Calculations on the (010) surface plane of Cs4PdTe2Br2 in Cmmm with r²SCAN+rVV10 yield a surface formation energy of 0.35 J m⁻².
Calculations on full-Heusler Pd2HfIn with PBE yield a heat of formation of -0.68 eV/atom.
With r2SCAN, we obtain for K2Al2O(OH)6 in Aea2 an average volume per atom of 11.2 Å^3/atom.
With r2SCAN, we obtain for Mo2AlGe3 in P1 a heat of formation of -0.19 eV/atom.
Calculations on chalcopyrite BeSnAs2 in I-42d with r2SCAN yield an average volume per atom of 22.2 Å^3/atom.
Calculations on Cr2MoF8 in C2/m with r²SCAN+U yield a mean Cr Bader volume of 8.8 Å3, a mean Mo Bader volume of 13.0 Å3 and a mean F Bader volume of 13.6 Å3.
Calculations on Ba4Ir2Ga3 in C2/m with r2SCAN yield a stiffness coefficient c46 of -10.8 GPa.
Calculations on Hg2ZnSeTe2 in P3m1 with MACE-MPA-0 (machine-learned potential) yield a lowest zone-center optical phonon frequency (negative if imaginary) of 23.22 1/cm.
With rVV10, we obtain for Cs2Hg6S7 in P42nm a theoretical energy gap of 0.55 eV. Experiment gives it a band gap of 1.65 eV.
With r2SCAN, we obtain for In24Sn5 in I-43m an electronic density of states N(E_F) with SO coupling of 0.48 per eV per atom.
With HSE06, we obtain for K2NiF4-type distrontium ruthenate a theoretical energy gap for one spin direction of 1.49 eV.
With r2SCAN, we obtain for Cs2BeH4 in Pnma an a-axis hole effective mass of 3.3 mₑ, a hole effective mass along [001] of 3.5 mₑ and a m_h* along b of 3.6 mₑ.
With r²SCAN+U, we obtain for KLiPuO3 in P21/m a Pu magnetic moment of 3.50 Bohr magnetons.
Calculations on a Li-site vacancy in Rb2Li14Pb3O14 in Immm (Wyckoff position 16o (0.23, 0.34, 0.13)) with r²SCAN with HSE06 band edges (remark: further charges may be stable) yield an unpaired-spin count for q = 0 of 1 and an unpaired-spin count for q = -1 of 0.00.
With r2SCAN, we obtain for TiMo4 in R-3m a theoretical energy gap of 0.00 eV.
Calculations on Sr7CaPd2O12 in R32 (at 600 K) with r2SCAN yield a lattice thermal conductivity along the a axis of 2.0 W/m-K, a κ_lat (b axis) of 2.0 W/m-K and a phonon thermal conductivity parallel to c of 2.6 W/m-K.
Calculations on Hf2Ni3Al in P63/mmc with r2SCAN yield a position of the reflectivity dip of 670 nm and a reflectivity at the dip of 55 %.
Calculations on a Si-for-P substitution in Ag3Sn2Ge3P6 in I-43m with HSE06 yield an acceptor ionization energy (0/1-) of 0.02 eV and an acceptor level (0/1-) below E_c of 0.48 eV.
Calculations on MoPt2Zn in P4/mmm with r2SCAN (remark: metallic, and in good metals electrons carry most of the heat) yield a Pugh's ductility index (B/G) of 2.21, a longitudinal acoustic velocity of 4.86 km s⁻¹, a shear wave velocity of 2.58 km s⁻¹, a mean sound speed of 2.88 km s⁻¹, a Debye temperature T_D of 350 K and a minimum lattice contribution to the thermal conductivity of 0.93 W/m-K.
Calculations on AlB4P3As2 in R3m with PET-OMAD-S (machine-learned potential) yield an elastic constant C44 of 72.89 GPa, a Hill-averaged Poisson ratio of 0.219, a Vickers hardness predicted by an empirical model of 12.81 GPa, a polycrystalline P-wave velocity of 7.958 km s⁻¹, a speed of sound (shear waves, polycrystal) of 4.771 km s⁻¹ and an elastic-constant Debye temperature T_D of 652.9 K.
With r2SCAN, we obtain for Sn2HfSiO8 in Cmm2 (remark: without LO-TO splitting) a highest phonon wavenumber at q = 0 (without LO–TO splitting) of 824 1/cm.
With r2SCAN, we obtain for Y2Co3 in Immm a normalized volume derivative of the magnetic moment, (V/M)(dM/dV) of 0.85 and a bulk modulus under hydrostatic loading of 93.5 GPa.
Calculations on a N-for-Si substitution in Ir3Si5 in P21/c (crystallographic site 4e, x/a = 0.45, y/b = 0.22, z/c = 0.31) with r²SCAN with HSE06 band edges yield a 300 K emission peak width (FWHM) for capture of a VBM hole by the -2 charge state of 0.28 eV.
Calculations on Ba2Ni5Sn4 in C2/m with r2SCAN yield an unscreened Drude plasma energy of 3.10 eV, a smallest eigenvalue of the unscreened plasma frequency tensor of 2.11 eV, a position of the lowest plasmon resonance of 11.79 eV, a Q_LSP (−ε′/ε″) at 633 nm of 0.11, a percentage of solar radiation absorbed by an opaque slab of 48 % and a visible light transmittance of a 10 nm film of 41 %.
Calculations on Fe56B26Hf9Zr9 glass with r2SCAN (remark: a learned potential made the glass) yield a volumetric mass density of 8.138 g/cm^3 and an energy of formation from the elements of -0.092 eV/atom.
With r2SCAN, we obtain for Ta4GaC2 in Cmcm an average volume per atom of 13.7 Å^3/atom.
Calculations on CsCaVO4 in P21/m with r2SCAN yield an electron density-of-states effective mass of 6.7 mₑ, a 300 K effective density of conduction-band states N_C of 4.4e+20 cm⁻³, an energy separation to the next conduction band of 0.00 eV, a valence-band hole effective mass of 16 mₑ, a m_dh* of 15 mₑ and an effective density of states in the valence band at room temperature of 1.4e+21 cm⁻³.
With r2SCAN, we obtain for ordered Sc0.125Ga0.875N in Cm a stiffness coefficient c44 of 95.3 GPa, a stiffness coefficient c55 of 85.1 GPa, a stiffness coefficient c66 of 86.1 GPa, a stiffness coefficient c15 of -1.3 GPa, a stiffness coefficient c25 of 2.7 GPa and a stiffness coefficient c35 of -0.7 GPa.
With r²SCAN and r²SCAN+rVV10, we obtain for Al3Te3I in Pnma an ω_LO,max of 413 1/cm.
Calculations on TaSi2/AlGaSb2(001) with r2SCAN yield an interface energy of 1.75 J m⁻².
Calculations on Se50Ge27Te23 glass with r²SCAN+rVV10 (remark: a learned potential made the glass; this method failed its lab check; its conductivities tend to be low) yield a 600 K thermal conductivity by the Allen-Feldman (AF) method of 0.132 W/m-K.
Calculations on PbCrO4 in P21/c with r2SCAN yield a Fröhlich α (electrons) of 4.13, a polaronic binding energy of a conduction electron of 137 meV, an α_h of 4.09, a hole polaron binding energy of 136 meV, a m* (hole polaron) of 3.3 mₑ and an effective longitudinal optical phonon frequency of 32 meV.